Simulation summary

crystal; space group; method; result
tetragonal AsSe₄Sn₅; I4/m, #87; r2SCAN+rVV10; "5s-projected local density of states at the Fermi level per eV per tin atom 0.14; 5p-projected local density of states at the Fermi level per eV per tin atom 0.15; 4s-projected local density of states at the Fermi level per eV per arsenic atom 0.032; 4p-projected local density of states at the Fermi level per eV per arsenic atom 0.49; 4p-projected local density of states at the Fermi level per eV per selenium atom 0.21"
cubic perovskite O₃PaRb; -; r2SCAN meta-GGA; "Rb 4p PDOS per atom integrated over occupied states 5.9; occupied Rb 4p band center relative to the valence band maximum -9.12 eV; Pa 6d PDOS per atom integrated over occupied states 1.7; occupied Pa 6d band center relative to the valence band maximum -2.78 eV; Pa 5f PDOS per atom integrated over occupied states 1.5; occupied Pa 5f band center relative to the valence band maximum -1.66 eV"